At the r²SCAN level, alpha-MoSi2 (space group I4/mmm) shows a shear modulus μ of 196.3 GPa and a Young's modulus of 454 GPa. In the lab, MoSi2 (I4/mmm) shows a shear modulus of 166.5 GPa (tetragonal, sample density 6.041 g/cm3, about 97% dense) and a Young's modulus of 421.69 GPa (293 K).